Calculated properties

With HISS, we obtain for intermetallic YNiAlGa (No. 36) a cell volume (Z = 4) of 276.7 Å³.
With r2SCAN, we obtain for intermetallic W₄Mo₃Cr (No. 123) a cell volume (8 atoms) of 122.2 Å³ and a volume per atom of 15.27 Å³.